Simulation summary

We ran r2SCAN on caesium ruthenate (Cs$_2$RuO$_4$) (Pnma, #62) and found that its E$_{form}$ is -1.51 eV atom⁻¹.
We ran r2SCAN+rVV10 on AsSe2 (C2) and found that its G is 9.5 GPa, its Young's modulus is 24.4 GPa, its transverse contraction ratio is 0.29, its ρ$_{calc}$ is 4.87 g/cm^3, its incompressibility K is 14.2 GPa and its A^U is 4.1.
When zirconium monotelluride (ZrTe) (Fm-3m, #225) is calculated with MGGAC, the electronic DOS in a window of about ±0.2 eV centered on the Fermi energy is 0.992 states/eV per atom and the average v$_F$ is 5.821 10⁵ m/s.
When PuCoBaO$_6$ (P-31c, #163) is calculated with r2SCAN+U, the 300 K effective density of valence-band states N$_V$ is 1.4e+20 cm⁻³, the spacing between the uppermost valence band and the next one of like spin is 0.00 eV and the splitting between the highest spin-up and highest spin-down valence states is 0.02 eV.